{"formula": "Ca8SbAs5", "sg": "I-4", "xc": "r²SCAN+rVV10", "shear elastic modulus [GPa]": 23.0, "elastic modulus (E) [GPa]": 59.7, "Poisson ratio": 0.30, "ρ [g/cm^3]": 3.75, "bulk modulus [GPa]": 48.5, "elastic anisotropy (universal index)": 1.1}
{"formula": "SrScCu10", "sg": "Pmmm", "xc": "DFT (r2SCAN)", "D(EF) [per eV per atom]": 0.49}
{"formula": "LaMg₂Zn₃", "sg": "P6/mmm, No. 191", "xc": "DFT (r2SCAN)", "nearest-neighbour Mg–Zn distance [angstrom]": 2.75, "nearest-neighbour La–Mg distance [angstrom]": 3.26}
{"formula": "Ta₂Ni₃Pt₂", "sg": "C2/m, No. 12", "xc": "DFT (r2SCAN)", "N(EF) with SOC [per eV per atom]": 0.46, "atomisation energy per atom including spin-orbit effects [eV per atom]": 6.11}